DFT results

Bi2CoY5 [Pnma]
functional: r2SCAN+rVV10
DOS at E_F: 0.50 per eV per atom

AlIn5As6 (10-10) [P31m], slab thickness = 19.1 Å
functional: N12-SX
calculated band gap: 1.3 eV

Ti2GaN, (11-20) film, about 9 Å thick (on the ordered crystal's own axes), with Hf for the outermost Ti
functional: LDA
N(E) within ~0.2 eV of E_F: 0.600 states/eV per atom
largest local spin magnetic moment μ_spin: 0.001 μ_B

InCo2Ta2Sb [I-42d]
functional: r2SCAN
electron mass m* in the basal (ab) plane: 1.2 mₑ
electron effective mass along [001]: 1.3 mₑ

Cr12Ga2Cu3Se24 [I-4m2]
functional: r2SCAN
logarithmic volume derivative of the magnetic moment: 0.53
bulk modulus −V(∂P/∂V): 69.6 GPa

Mg3Sb2 [P-3m1], interstitial Mg, in the growth that favours it most
functional: r2SCAN+rVV10 with HSE06 band edges
remark: further charges may be stable
formation energy with the Fermi level at midgap: 0.83 eV

Sr3P4O13 [P-1]
functional: r2SCAN shifted to the HSE06 gap
refractive index extrapolated to infinite wavelength: 1.62
ion-clamped dielectric constant: 2.61
n(589 nm): 1.63
optical anisotropy Δn in the long-wavelength limit: 0.009
birefringence value (Δn) at λ = 589 nm: 0.009
Abbe number: 81

junction between CdSe and Zn0.1875Cd0.8125Se0.125Te0.875, (001) orientation, at the in-plane lattice constant of CdSe0.875Te0.125
functional: HSE06+SOC
conduction band step from CdSe to Zn0.1875Cd0.8125Se0.125Te0.875: 0.608 eV
valence band step from Zn0.1875Cd0.8125Se0.125Te0.875 to CdSe: -0.779 eV
calculated energy gap of CdSe: 1.35 eV
calculated energy gap of Zn0.1875Cd0.8125Se0.125Te0.875: 1.18 eV